Computed values

At the DFT (PBE) level, CMo3N5Ti3 (P3m1) shows a conventional cell volume of 119.3 Å³ and a number of atoms in the cell of 12. According to PET-OMat-S (machine-learned potential), Ga4InP5 (Imm2) has a cell volume V of 437.8 Å³ and a number of formula units Z of 2. According to rev-vdW-DF2, sudovikovite (PtSe2) has a unit cell volume (Z = 1) of 61.72 Å³ and a volume per atom of 20.57 Å³. According to hybrid DFT (HSE06), rock-salt MnO has a volume of the conventional unit cell (Z = 4) of 86.80 Å³ and a volume per atom of 10.85 Å³. At the DFT (PBEsol) level, Ge3PbSe8 (Cmmm) shows a volume of the unit cell of 598.6 Å³ and a number of formula units Z of 2. According to N12, Li3SSe3Ta (Cm) has a cell volume V of 380.2 Å³ and a number of atoms in the cell of 16. At the PET-MAD-S 1.6+D3(BJ) (machine-learned potential) level, Ag2BrI (R3m) shows a unit cell volume (hexagonal axes) of 386.2 Å³ and a number of formula units Z of 3. At the DFT (r2SCAN) level, NaMgAlF6 (P21) shows a cell volume V (Z = 2) of 207.2 Å³. At the AM05 level, CdH6RuSr (R3m) shows a unit cell volume (hexagonal axes, Z = 3) of 297.1 Å³. According to DFT (PBEsol), half-Heusler TiCoAs (F-43m) has a unit cell volume of 169.8 Å³ and a number of formula units Z of 4. At the DFT (r2SCAN) level, NbRu4Sc3 (I4/mmm) shows a volume of the conventional unit cell (16 atoms) of 257.3 Å³. At the DFT (r2SCAN) level, Ba2S2Se2Sn (P21/m) shows a cell volume of 447.8 Å³, a number of formula units Z of 2 and a volume per atom of 31.99 Å³. According to DFT (PBE), Co9Nb2Zr (I4/mmm) has a unit cell volume (24 atoms) of 303.4 Å³. At the DFT (r2SCAN) level, Ti5Cr (P-62m) shows a volume of the unit cell (Z = 1) of 101.7 Å³. At the PET-MAD-S 1.6 (machine-learned potential) level, BeZn3S2Se2 (Pm) shows a unit cell volume (8 atoms) of 158.1 Å³. According to DFT (r2SCAN), MoFe3B4 (Pmmn) has a unit cell volume (16 atoms) of 139.7 Å³. According to r²SCAN+rVV10, BaPt2Sn2 (I4/mmm) has a volume of the unit cell (10 atoms) of 249.5 Å³ and a volume per atom of 24.95 Å³. According to MS-PBEl, AlCs2H6Na (Fm-3m) has a unit cell volume of 666.4 Å³ and a number of atoms in the cell of 40. According to DFT (PBEsol), Al3RhS6 (R-3) has a volume of the conventional unit cell (hexagonal axes, Z = 3) of 516.3 Å³. According to DFT (LDA), Ge2Mo (P6222) has a unit cell volume (Z = 3) of 130.7 Å³ and a volume per atom of 14.52 Å³. At the DFT (PBE) level, Na4SiO4 (P-421c) shows a unit-cell volume of 238.5 Å³, a number of atoms in the cell of 18 and a volume per atom of 13.25 Å³. According to MACE-MPA-0 (machine-learned potential), FePt5 (P4/mmm) has a volume of the conventional unit cell of 91.11 Å³ and a number of formula units Z of 1. At the DFT (r2SCAN) level, Ag3Er3Ga8 (Immm) shows a conventional cell volume of 515.8 Å³ and a number of atoms in the cell of 28. According to DFT (r2SCAN), Al2RuSi2Ti (F222) has a cell volume V of 335.0 Å³ and a number of formula units Z of 4. At the PBE+D3(BJ) level, WMoSe3Te (P3m1) shows a volume of the unit cell (6 atoms) of 125.0 Å³. According to DFT (r2SCAN), Ca4Ga8GeSn3 (I4/mmm) has a volume of the unit cell of 700.7 Å³ and a number of formula units Z of 2. According to r²SCAN+rVV10, AsBaPt (I41md) has a unit cell volume (12 atoms) of 301.0 Å³. At the DFT (r2SCAN) level, Sr5Ru3H16 (Imm2) shows a cell volume (144 atoms) of 1757 Å³. According to r²SCAN+D4, GeSeS (Pmmn) has a volume of the conventional unit cell of 144.5 Å³ and a number of atoms in the cell of 6. According to DFT (r2SCAN), RbRu2O6 (P63/mcm) has a volume of the unit cell of 289.4 Å³ and a number of atoms in the cell of 18. At the r²SCAN+D4 level, NbS6Ta2 (P-31m) shows a unit-cell volume of 177.8 Å³ and a number of formula units Z of 1. According to DFT (r2SCAN), Nb2Co (I4/mmm) has a cell volume V (6 atoms) of 94.65 Å³ and a volume per atom of 15.77 Å³.